First-principles data

r2SCAN+D3(BJ) run on In6Te2Se3S [Cm, #8], isolated sheet, 2-layer finished: energy of cleavage = 0.22 J/m²
PBE run on Ga4P3As [R-3m, #166], P_Ga (q = 0) (next to 1 Ga and 3 P), 32-atom supercell finished: mean outward relaxation of the nearest neighbours around the defect = -0.001 Å, maximum displacement of a host atom from its unrelaxed position = 0.076 Å
r2SCAN+rVV10 run on Cs2CdIBr3 [P4/nmm] finished: density ρ = 4.46 g/cm³, decomposition energy (negative if stable) = 3 meV/atom, cohesive energy per atom = 2.84 eV/atom
r2SCAN, from the Fermi surface run on Nb5B8Cl2 [R-3m, #166] finished: ⟨ωp⟩ = 5.08 eV